## MnCo15 (space group Pm-3m)
PBEsol results
volume of the unit cell: 170.5 Å³
number of atoms in the cell: 16

## Ga₂InZn₃Pd₃Rh₃ (space group Cmm2, no. 35)
MACE-MPA-0 (machine-learned potential) results
unit cell volume (Z = 2): 354.6 Å³

## In₆TiSc₅ (space group Immm, no. 71)
PBEsol results
unit cell volume (24 atoms): 505.3 Å³

## In₃RbI₄ (space group Cmmm, no. 65)
r2SCAN results
volume of the conventional unit cell: 714.7 Å³
number of formula units Z: 2

## Au₃CuSc₂ (space group P4mm, no. 99)
r2SCAN results
unit cell volume: 105.1 Å³
number of atoms in the cell: 6
volume per atom: 17.51 Å³

## Pd₂SrP₃ (space group P2₁/c, no. 14)
r2SCAN results
unit cell volume (24 atoms): 520.8 Å³

## rhodium diarsenide (RhAs₂) (space group P2₁/c, no. 14)
r2SCAN results
unit cell volume: 209.8 Å³
number of atoms in the cell: 12

## CuLi (space group P4/nmm, no. 129)
r2SCAN results
unit-cell volume: 104.4 Å³
number of formula units Z: 4

## scheelite-type V₂ThPbO₈ (space group I4̄, no. 82)
r2SCAN results
unit cell volume: 320.4 Å³
number of atoms in the cell: 24
volume per atom: 13.35 Å³

## AuSb3O6 (space group P2/m)
PET-OMAD-S (machine-learned potential) results
unit cell volume: 149.3 Å³
number of formula units Z: 1

## NiCoNbSi₂ (space group I4̄m2, no. 119)
MACE-MPA-0 (machine-learned potential) results
unit-cell volume (10 atoms): 126.7 Å³

## Ag₃SbS₂Se₂ (space group P1, no. 1)
r2SCAN results
volume of the unit cell: 205.5 Å³
number of formula units Z: 1

## Al₂S₂Se (space group I4₁md, no. 109)
r²SCAN+D4 results
unit cell volume: 481.6 Å³
number of atoms in the cell: 20

## Pd8Zn3P2 (space group Cmmm)
r2SCAN results
unit-cell volume (Z = 2): 392.6 Å³

## Mg₆S₅Se (space group C2/m, no. 12)
SevenNet-0+D3(BJ) (machine-learned potential) results
unit-cell volume (Z = 2): 421.6 Å³

## ordered Ge₀.₁₂₅Si₀.₈₇₅C (space group P3m1, no. 156)
r2SCAN results
conventional cell volume: 168.4 Å³
number of atoms in the cell: 16
volume per atom: 10.52 Å³